## Sc3TeS (Pnma)
r2SCAN meta-GGA results
volume of the unit cell: 418.2 Å³
number of formula units Z: 4

## triclinic GaPS₂TeSe (P1, triclinic)
SCAN+rVV10 results
unit cell volume (6 atoms): 155.6 Å³
volume per atom: 25.93 Å³

## trigonal InGa₂Sb₃ (P3m1, trigonal)
DFT (PBEsol) results
unit cell volume: 183.5 Å³
number of formula units Z: 1

## monoclinic MgMn₅I₁₂ (C2/m, monoclinic)
r2SCAN+U+rVV10 results
cell volume V: 1225 Å³
number of formula units Z: 2

## monoclinic Tl(NH₃)₂Cl (C2/c, monoclinic)
r2SCAN+rVV10 results
cell volume (Z = 4): 490.4 Å³

## orthorhombic Ti₂N₂O (Fmmm, orthorhombic)
DFT-LDA results
unit-cell volume: 272.4 Å³
number of formula units Z: 4

## tetragonal Ba₂V₂O₅ (P4/mmm, tetragonal)
r2SCAN meta-GGA results
volume of the conventional unit cell (9 atoms): 125.5 Å³
volume per atom: 13.94 Å³

## VRu2Ga (Fm-3m)
MS-PBEl results
conventional cell volume (Z = 4): 213.9 Å³

## monoclinic TiSi₂ (P2₁/m, monoclinic)
r2SCAN meta-GGA results
unit cell volume (Z = 2): 84.98 Å³

## BaPd2Al2 (I4/mmm)
r2SCAN meta-GGA results
unit cell volume (Z = 2): 219.6 Å³

## monoclinic FeF₃ (C2, monoclinic)
r2SCAN+U results
unit cell volume: 1708 Å³
number of formula units Z: 32

## hexagonal MgRhZn (P6̄2m, hexagonal)
DFT (PBEsol) results
volume of the conventional unit cell: 141.6 Å³
number of formula units Z: 3

## tetragonal MgCdRh₂N₂ (P4/mmm, tetragonal)
HSE12s results
cell volume V: 80.72 Å³
number of formula units Z: 1
volume per atom: 13.45 Å³

## tetragonal FePt₅Zn₄ (P4/mmm, tetragonal)
SevenNet-l3i5 (machine-learned potential) results
volume of the conventional unit cell: 142.5 Å³
number of atoms in the cell: 10

## AlGa3Se2S2Te2 (P1)
HSE06 hybrid DFT results
conventional cell volume: 276.5 Å³
number of formula units Z: 1

## rhombohedral GaAl₄As₃Sb₂ (R3m, rhombohedral)
MACE-MPA-0 (machine-learned potential) results
cell volume (hexagonal axes): 776.4 Å³
number of atoms in the cell: 30

## AgGaSTe (P3m1)
rev-vdW-DF2 results
unit cell volume: 188.8 Å³
number of atoms in the cell: 8

## PbBr6 (C2/m)
r2SCAN meta-GGA results
unit cell volume: 496.2 Å³
number of formula units Z: 2

## triclinic Sc₄Al₃GaO₁₂ (P1̄, triclinic)
DFT (PBEsol) results
volume of the unit cell: 188.7 Å³
number of formula units Z: 1

## cubic Y₃Fe₅O₁₂ (Ia3̄d, cubic)
B3LYP results
cell volume: 1939 Å³
number of formula units Z: 8

## PaSc2Fe (Pnma)
r2SCAN meta-GGA results
unit cell volume (16 atoms): 345.6 Å³

## orthorhombic NaCdAs (Pnma, orthorhombic)
r2SCAN meta-GGA results
volume of the unit cell (12 atoms): 270.6 Å³

## GaAlO3 (P2/m)
SevenNet-0+D3(BJ) (machine-learned potential) results
volume of the unit cell (Z = 2): 134.6 Å³
volume per atom: 13.46 Å³

## Hg4ZnSe2Te3 (R3m)
Stillinger-Weber (force field) results
unit cell volume (hexagonal axes, 30 atoms): 903.3 Å³

## zinc-blende GaSb (F4̄3m, cubic)
DFT-LDA results
cell volume (Z = 4): 221.1 Å³

## tetragonal Ta₃RhPt₂ (P4/mmm, tetragonal)
r2SCAN meta-GGA results
unit cell volume: 95.74 Å³
number of atoms in the cell: 6

## CaWO4 (I41/a)
PET-MAD-S 1.6 (machine-learned potential) results
unit cell volume (Z = 4): 312.7 Å³

## Sn11VO24 (Pmm2)
DFT (PBE) results
unit cell volume (Z = 1): 439.7 Å³

## trigonal ZrTi₃Sb₂P₂ (P3m1, trigonal)
PET-OMat-S (machine-learned potential) results
unit cell volume (8 atoms): 151.5 Å³

## Cr3P (I-42m)
DFT (PBE) results
unit cell volume (32 atoms): 366.9 Å³

## monoclinic GeSeTe (C2/m, monoclinic)
r2SCAN+D3(BJ) results
cell volume V: 350.5 Å³
number of formula units Z: 4

## monoclinic AgCd₂InS₄ (Cm, monoclinic)
r2SCAN+rVV10 results
unit-cell volume: 394.4 Å³
number of formula units Z: 2